Computed values

## V3B2(110) [P4/mbm]/HfO2(100) [P4_2/nmc] stack
r2SCAN+rVV10 with HSE06 band edges results
remark: this method failed a lab check: a barrier's change between two metals on one substrate
Schottky barrier height for electrons: 1.55 eV
Schottky barrier height for holes: 4.76 eV

## CaSc3Pd4 (R-3m, #166)
DFT-r2SCAN results
Im ε_inter at ħω = 3 eV: 4.7
Im ε_inter at ħω = 5 eV: 11

## KNbO3 (Amm2), +2.25% shear strain between [001] and [100]
DFT-r2SCAN results
average nearest-neighbor distance: 2.060 angstrom
shortest Nb–neighbor distance in the first coordination shell: 1.874 angstrom
distance from niobium to the furthest atom in its first coordination sphere: 2.186 angstrom

## Ba3GeI2 (Fddd, #70)
r2SCAN+rVV10 results
mean Ba Bader volume: 31.9 Å³
mean Ge Bader volume: 53.3 Å³
mean I Bader volume: 55.6 Å³